Computed values

At the HSE06 level, a CuGeAsSe(11-20) slab (R3m, No. 160) (5.9 Å film) (remark: doubtful: it includes the strain energy of another functional's geometry) shows a γ<sub>surf</sub> of 0.6 J/m². According to r²SCAN, the (10-10) surface of Hf3V4N8 (P63/mmc) has a γ<sub>surf</sub> of 2.3 J/m².